{"compound": "cubic Al2Ta3C", "space_group": "#213", "method": "PBEsol+DMFT at 600 K with a fixed double counting", "DMFT magnetic-ion character of the band-edge states (lesser of the two edge values, 0 if there is no gap or a broad band defines it) [%]": 0.00, "electronic heat capacity coefficient by DMFT [mJ/(mol K²)]": 3.90}
{"compound": "tetragonal PtNi", "space_group": "#141", "system": "double counting: fixed, bands: pbesol, kelvin: 600", "method": "PBEsol+DMFT at 600 K with a fixed double counting", "DMFT magnetic-ion character of the band-edge states (lesser of the two edge values, 0 if there is no gap or a broad band defines it) [%]": 0.00, "electronic heat capacity coefficient by DMFT [mJ/(mol K²)]": 16.2, "measured": "Pt0.5Ni0.5 (alloy, disordered fcc, Fm-3m): Sommerfeld coefficient = 12.81 mJ/(mol K²) (polycrystal, disordered, low-temperature specific heat)"}